Calculated properties

compound; symmetry; theory; result
CaZnGa3; I-4m2; r2SCAN; "energy above hull 0.0 meV/atom; cohesive energy 2.85 eV/atom; states at Fermi level 0.19 per eV per atom; unenhanced Sommerfeld coefficient 2.25 mJ/(mol K²); density 5.49 g/cm³"
K7NaSe4; P-43m; PET-OMAD-S (machine-learned potential); "mean linear thermal expansion coefficient at 300 K 33.80 10⁻⁶/K; mean Grüneisen parameter at 300 K 1.611; heat capacity at constant pressure at 300 K 307.2 J/(mol K); entropy at 298.15 K 534.5 J/(mol K)"